Calculated properties

1. Ruddlesden-Popper Sr2TiO4 in I4/mmm, tetragonal, (001)-plane biaxial strain: -1%: DFT-PBE (remark: doubtful) effective mass of electrons 0.60 m_e
2. scandium copper indium oxide ScCu2InO4 in P-3m1, trigonal, uniaxially strained by -1% along [1-100]: GLLB-SC effective mass of electrons 0.51 m_e
3. CSi2O6 in C222, orthorhombic: DFT-PBE effective mass of electrons 1.27 m_e
4. NaNCO in R3m, rhombohedral, (0001)-plane biaxial strain: -1.5%: DFT-r2SCAN effective mass of electrons 0.62 m_e